compound & symmetry & method & remark & result \\
\hline
CdCrPuO6 & P-31c & r2SCAN & - & net moment 4.00 μB per formula unit \\
NaCaAg$_2$Te$_4$ & I4mm & r2SCAN+rVV10 & - & net magnetic moment per formula unit 0.00 μB \\
BaLaRh & P-3m1 & PBE & - & net magnetic moment per formula unit 0.00 μB \\
CsGaCr2O8 & P-3m1 & r2SCAN & - & net moment 0.00 μB per formula unit \\
Mg$_2$CoCd$_3$ & R-3m & optPBE-vdW & another spin order may be lower & total spin moment 0.70 μB per formula unit \\
TbFeSi & I4$_1$md & r2SCAN & 4f moments left out & total spin moment 0.00 μB/formula unit \\
BaCoInO$_4$ & P1 & r2SCAN+U & - & magnetic moment 0.00 μB/formula unit \\
CoCuBi & F-43m & LDA & - & total spin moment 0.00 μB/formula unit \\